Compound, Symmetry, Case, Method, Magnetic moment [μ_B/atom]
LaCu2F6, C2/m, "(010) surface, 4.1 Å film", HISS, 0.11